Computed values

formula; symmetry; method; real part of the dielectric function at 633 nm; imaginary relative permittivity (2nk) at 633 nm
Ba2AgAu3Zn4; P-4m2; r²SCAN; -11; 15
WCrRh6; P4/mmm; r²SCAN; -4.3; 46
NdZn5; P6/mmm; r²SCAN; 5.4; 25
ThNiCd; Cmcm; r²SCAN; -4.1; 25
Mg5Ag; P-62m; r²SCAN; -36; 18
Ba2AgAu3Sn4; P-4m2; r²SCAN; -2.9; 11
BiRh2Te2; P63/mmc; r2SCAN+rVV10; -4.8; 20
Ba2PtGa3; Fmmm; r²SCAN; -8.4; 10
Zr5TaN6; C2/m; r²SCAN; -17; 2.2
Rh5Ir4Zn; P4/mmm; r²SCAN; -26; 38
AlHf4N3; P63/mmc; r²SCAN; -2.7; 29
RhZnGa; Pmmm; r²SCAN; -5.1; 6.3